Calculations on triclinic B₂O₁₆PtS₄ (P1̄) with r2SCAN+rVV10 and r2SCAN yield an electron Fröhlich coupling constant of 9.83, a hole Fröhlich coupling constant of 10.3 and an average energy of the polar longitudinal-optic modes of 108 meV.
Calculations on KAgMgS2 (P2/c) with r2SCAN+rVV10 yield an E_hull of 34 meV/atom, an E_coh of 3.54 eV atom⁻¹ and a density of 3.19 g/cc.
Calculations on orthorhombic Al₂RhY (Cmcm) with r2SCAN yield a Re(ε) at 633 nm of -3.9 and an imaginary part of the dielectric constant at a wavelength of 633 nm of 17.
Calculations on monoclinic F₂O₂Yb (C2/m) with r2SCAN+rVV10 shifted to the HSE06 gap yield a refractive index n_b at 589 nm of 1.59, an index of refraction at 589 nm along a principal axis tilted 17° from a of 1.78 and a principal index of refraction at λ = 589 nm with vibration direction 63° from c of 3.55.
Calculations on orthorhombic BeTe₂Zn (Pmc2₁) with r2SCAN+rVV10 yield an average self-force constant of Zn of 96 N/m, an average self-force constant of Be of 97 N/m and an average self-force constant of Te of 135 N/m.
Calculations on hexagonal O₉Pb₄Ta₂ (P6₃/m) with SG4 yield a computed band gap E_g of 2.78 eV.
Calculations on cubic FeNbRhZn (F4̄3m) with r2SCAN yield a Nb-4d N(E_F) per eV per Nb atom of 0.33, a Fe-3d N(E_F) per eV per Fe atom of 1.08, a Rh-4d N(E_F) per eV per Rh atom of 0.33 and a Zn-3d N(E_F) per eV per Zn atom of 0.014.
Calculations on an interstitial H atom next to Ca substituting for Y (Hᵢ–Ca_Y) in cubic yttrium oxide (Ia3̄) with PBE0 yield a binding energy of the complex (energy released on pairing) for (Ca_Y–Hᵢ)⁺¹ formed from Ca_Y⁰ + Hᵢ⁺¹ of 0.26 eV, a binding energy of the complex (energy released on pairing) for (Ca_Y–Hᵢ)⁰ formed from Ca_Y⁻¹ + Hᵢ⁺¹ of 0.47 eV and a binding energy of the complex (energy released on pairing) for (Ca_Y–Hᵢ)⁻² formed from Ca_Y⁻¹ + Hᵢ⁻¹ of -0.29 eV.
With r2SCAN+rVV10, we obtain for monoclinic CdS₂O₃·2H₂O (P2₁/c) an average QTAIM charge of Cd of 1.28 e, an average QTAIM charge of H of 0.64 e, an average QTAIM charge of S of 1.41 e and an average QTAIM charge of O of -1.33 e.
With r2SCAN+rVV10, we obtain for P2₁/c MoO₂(101̄) grown on C2/m Ca₃V₂O₈(100) a d_min (film–substrate) of 1.93 Å and an interface dipole potential of 0.578 eV.
Calculations on Cd3HgSe4 (P-43m) with OFR2 yield a V/N of 28.4 Å3/atom.
With r2SCAN+rVV10, we obtain for C6H16Br4N2Pb (P21/c) a density of states effective mass of holes of 1.2 m_e, a 300 K effective density of valence-band states N_V of 3.2e+19 per cm³ and a ΔE(VB1–VB2) of 0.70 eV.
Calculations on hexagonal S₂Sc₃Se (P6₃/mmc) with r2SCAN yield a bulk modulus B_0 of 101 GPa.
With r2SCAN+rVV10 shifted to the HSE06 gap, we obtain for monoclinic C₁₁H₁₇N₃O₃ (Pc) a refractive index in the long-wavelength limit of 1.72, an optical permittivity ε_opt of 2.96, an optical constant n at 589 nm of 1.76, a long-wavelength birefringence of 0.301, a birefringence at 589 nm of 0.347 and an Abbe's number of 24.
With r2SCAN, we obtain for hexagonal Ge₄Rh₆Y (P6̄m2) an interband contribution to ε_2 at 3 eV of 14 and an interband contribution to ε_2 at 5 eV of 9.8.
With r2SCAN, we obtain for monoclinic As₃GaO₉ (Cc) a magnetic moment per atom of 0.00 μ_B/atom.
With r2SCAN, we obtain for rhombohedral Cs₂O₈PbSe₂ (R3̄m) a lowest zone-center optical phonon frequency (negative if imaginary) of -26.70 1/cm, an average electronic part of the relative permittivity of 3.114, an orientationally averaged refractive index in the long-wavelength limit of 1.765 and a birefringence (n_e − n_o) of -0.074.
Calculations on WRu3 (P63/mmc) with r2SCAN yield a DOS at E_F with SOC of 1.02 per eV per atom and a cohesive energy with SOC of 6.52 eV atom⁻¹.
With r2SCAN + SOC, we obtain for n-type carriers in cubic GaIn₃P₄ (P4̄3m) an absolute Seebeck coefficient S(T = 600 K) at doping level N = 1e+18 cm⁻³ of -309 uV/K, an absolute Seebeck coefficient S(T = 600 K) at doping level N = 1e+19 cm⁻³ of -155 uV/K and an absolute Seebeck coefficient S(T = 600 K) at doping level N = 1e+20 cm⁻³ of -75 uV/K.
With r2SCAN, we obtain for V2CrSi (Ama2) an E_form of -0.44 eV atom⁻¹.
Calculations on rhombohedral Au₆Ba₂BiSi (R3̄m) with r2SCAN yield a number of electrons in occupied 5p states per Ba atom of 6.0, a centroid of the occupied Ba 5p PDOS (E_F = 0) of -14.29 eV, a number of electrons in occupied 5d states per Au atom of 9.7, a centroid of the occupied Au 5d PDOS (E_F = 0) of -4.75 eV, a number of electrons in occupied 3p states per Si atom of 3.3 and a centroid of the occupied Si 3p PDOS (E_F = 0) of -4.39 eV.
Calculations on tetragonal As₈Ni₃Zr₄ (P4̄m2) with r2SCAN yield an E_form of -0.84 eV atom⁻¹.
Calculations on holes in Fe2P-type Pt2Ge (P-62m) with HSE06 + SOC yield an absolute Seebeck coefficient S(T = 900 K) at doping level N = 1e+18 cm⁻³ of 8 uV/K, an absolute Seebeck coefficient S(T = 900 K) at doping level N = 1e+19 cm⁻³ of 8 uV/K, an absolute Seebeck coefficient S(T = 900 K) at doping level N = 1e+20 cm⁻³ of 8 uV/K and an absolute Seebeck coefficient S(T = 900 K) at doping level N = 1e+21 cm⁻³ of 7 uV/K.
With r2SCAN, we obtain for Co substituting for Cu in LaCuZnGa2 (I-4m2) (1 in 5) a density of states within about 0.4 eV of the Fermi energy of 0.428 states/eV per atom, a spin polarization ratio near the Fermi energy of -3.74 %, a total spin moment per cell of 1.635 Bohr magnetons and a largest atomic spin magnetic moment of 1.792 Bohr magnetons.
With r2SCAN+U, we obtain for LiCrGe2O6 (P21/c) an electron effective mass of 2.90 m_e.
Calculations on Tl substituting for Pb (Tl_Pb) in orthorhombic lead bromide iodide (Pnma) with HSE06 yield a (+1/−1) level relative to the valence band maximum of 0.55 eV and a (+1/−1) level's depth below the conduction band minimum of 2.71 eV.
With r2SCAN with HSE06 band edges, we obtain for Ti on Te's site in Bi6Ti3TeO18 (P1) (remark: further charges may be stable) a no. of unpaired e⁻ (charge +1) of 1 and a no. of unpaired e⁻ (charge -2) of 0.00.
With r2SCAN, we obtain for tetragonal BiPd₉Zn₂ (P4/mmm) a V_zz(Zn) of 0.03 ×10²¹ V/m², a V_zz(Bi) of 6.95 ×10²¹ V/m², a η_Q(Bi) of 0.00, a magnitude of the Bi quadrupole coupling constant of 70.9 MHz and a max. NQR freq. (Bi) of 11.8 MHz.
With r2SCAN+rVV10, we obtain for triclinic C₁₄H₁₂O₅ (P1̄) an E_hull of 216 meV/atom, an E_coh of 5.17 eV atom⁻¹ and a density of 1.54 g/cc.
Calculations on CuInTeO6 (P42nm) with HSE06 yield a computed minimum direct band gap of 2.17 eV and a computed band gap in the presence of spin-orbit coupling of 1.98 eV.
With r2SCAN+rVV10 shifted to the HSE06 gap, we obtain for K2CaMgSb2 (P-4m2) a computed onset energy in excess of the band gap E_g of 0.07 eV, a direct optical absorption onset E_onset at 10 μm⁻¹ of 2.69 eV, a coefficient of direct absorption for 589 nm light of 1.3 per μm and a maximum theoretical PV efficiency for a 0.5-micrometer-thick absorber (direct absorption only) of 20.3 %.
With HSE06, we obtain for cubic BiF₆Pd (Fm3̄m) a computed band gap E_g of 0.00 eV.